DFT results

K2HfHF5 (Amm2) / HSE06 (remark: doubtful: it includes the strain energy of another functional's geometry) / energy of mixing from K2HfH6 and K2HfF6 in the P-62m structure 9.314 meV/atom